DFT results

| Compound | Space group | Case | Method | Remark | Result |
|---|---|---|---|---|---|
| AsCsMg | P4/nmm | - | HSEsol | - | calculated smallest direct gap 1.863 eV |
| Ag4Au3Pt2 | C2/m | - | DFT (r2SCAN) | - | unscreened plasma energy of free electrons 6.09 eV; least unscreened plasma energy over polarisations 5.66 eV; plasmonic quality −ε1/ε2 at 633 nm 0.64; sunlight absorbed by an opaque piece 31 %; daylight through a 10 nm film 31 %; width of hyperbolic range 0.00 eV |
| Sr3Mg2Cu2As4 | P-3m1 | Cu vacancy, in the growth that favours it most | r²SCAN with HSE06 band edges | - | formation energy with Fermi level at valence band top (charge 0) 0.15 eV; formation energy with Fermi level at valence band top (charge -1) 0.17 eV |
| Pt2S6Sn | C2/m | Pt_i | DD-RSH-CAM | further charges may be stable | transition level above valence band (+1/0) 1.14 eV; transition level below conduction band (+1/0) 0.86 eV |
| C20H19NO4S | P1 | - | r²SCAN+rVV10 | - | electrons per atom (filled shells, C 2p) 2.7; band centre from the valence band top (filled shells, C 2p) -5.26 eV; electrons per atom (filled shells, H 1s) 0.7; band centre from the valence band top (filled shells, H 1s) -5.90 eV; electrons per atom (filled shells, O 2p) 4.5; band centre from the valence band top (filled shells, O 2p) -4.29 eV |
| Nb2PtV2 | P2/m | 1/1 superlattice | DFT (r2SCAN) | - | formation energy -0.2 eV/atom |
| BiO7Y3 | P-1 | - | hybrid DFT (HSE06) | - | electronic permittivity 4.16; refractive index 2.04; birefringence 0.065; reflectance below the gap 0.117; electronic polarisability 18.6 Å³ per formula unit |
| Ca2MgO3 | P-3m1 | F on O's site, site 2d at 1/3 2/3 0.85 | hybrid DFT (HSE06) | - | transition level above valence band (+1/0) 5.68 eV; transition level below conduction band (+1/0) 0.05 eV |
| InSr2Zn3 | Cm | - | DFT (r2SCAN) | - | mean Bader charge (Sr) 1.33 e; mean Bader charge (Zn) -0.61 e; mean Bader charge (In) -0.83 e |
| LiNbO3-type ZnGeO3 | R3c | Zn 2p core level, reference: zinc, in space group 194 | DFT (r2SCAN) | - | binding energy from the valence band top 1019.70 eV; binding energy shift -2.10 eV; initial state part of the shift -4.32 eV; screening part of the shift 2.22 eV |
| BaGaMg4 | Pmma | - | DFT (r2SCAN) | - | volume 27 Å³/atom |
| LiHC2O2 | P-1 | - | DFT (r2SCAN) | - | elastic constant (C24) 8.5 GPa; elastic constant (C25) 2.9 GPa; elastic constant (C26) -5.7 GPa; elastic constant (C34) -5.9 GPa; elastic constant (C35) 43.1 GPa; elastic constant (C36) 0.7 GPa |